## CaSe2O5 (Pbca), N on O's site, site 8c at 0.24 0.13 0.77
hybrid DFT (HSE06) results
(3+/2+) level relative to the valence band maximum: 0.23 eV
(3+/2+) level's depth below the conduction band minimum: 4.67 eV
(2+/+) level relative to the valence band maximum: 0.66 eV
(2+/+) level's depth below the conduction band minimum: 4.24 eV
(+/0) level relative to the valence band maximum: 0.89 eV
(+/0) level's depth below the conduction band minimum: 4.01 eV

## hafnium trisulfide (HfS$_{3}$) (P2$_{1}$/m), As atom occupying a S lattice site, 2e Wyckoff site, (x, y, z) = (0.03, 0.25, 0.83)
r²SCAN+rVV10 with HSE06 band edges results
(3+/2+) level relative to the valence band maximum: 0.21 eV
(3+/2+) level's depth below the conduction band minimum: 1.76 eV
(2+/+) level relative to the valence band maximum: 0.47 eV
(2+/+) level's depth below the conduction band minimum: 1.50 eV
(+/0) level relative to the valence band maximum: 1.03 eV
(+/0) level's depth below the conduction band minimum: 0.94 eV

## BiScTe$_{3}$ (R3m), Bi vacancy
hybrid DFT (HSE06) results
(0/-) level relative to the valence band maximum: 0.00 eV
(0/-) level's depth below the conduction band minimum: 1.29 eV
(-/2-) level relative to the valence band maximum: 0.03 eV
(-/2-) level's depth below the conduction band minimum: 1.26 eV
(2-/3-) level relative to the valence band maximum: 0.07 eV
(2-/3-) level's depth below the conduction band minimum: 1.22 eV

## ordered SiSe$_{0.5}$S$_{1.5}$ (Cm), Se-on-S antisite defect, Wyckoff position 2a (0.62, 0, 0.32)
r²SCAN+rVV10 with HSE06 band edges results
(+/0) level relative to the valence band maximum: 0.19 eV
(+/0) level's depth below the conduction band minimum: 3.30 eV

## MgGe2O5 (P-1), interstitial O
hybrid DFT (HSE06) results
(2+/+) level relative to the valence band maximum: 0.94 eV
(2+/+) level's depth below the conduction band minimum: 3.72 eV
(+/0) level relative to the valence band maximum: 1.00 eV
(+/0) level's depth below the conduction band minimum: 3.66 eV
(0/-) level relative to the valence band maximum: 2.89 eV
(0/-) level's depth below the conduction band minimum: 1.77 eV

## monoclinic HfO2 (P21/c), Y on Hf's site next to interstitial Cu
DFT (r2SCAN) results
(2+/+) level relative to the valence band maximum: 0.57 eV
(+/0) level relative to the valence band maximum: 1.94 eV
(0/2-) level relative to the valence band maximum: 4.19 eV

## huntite-type YAB, Si atom occupying an Al lattice site
r²SCAN with HSE06 band edges results
(+/0) level relative to the valence band maximum: 6.26 eV
(+/0) level's depth below the conduction band minimum: 1.11 eV
(0/-) level relative to the valence band maximum: 6.84 eV
(0/-) level's depth below the conduction band minimum: 0.53 eV

## zinc-blende indium phosphide, complex of an In vacancy and a C atom occupying a P lattice site
hybrid DFT (HSE06) results
remark: C_P–v_In(0) can rearrange into a lower defect; C_P–v_In can rearrange into a lower defect
(0/3-) level relative to the valence band maximum: 1.13 eV
(0/3-) level's depth below the conduction band minimum: 0.22 eV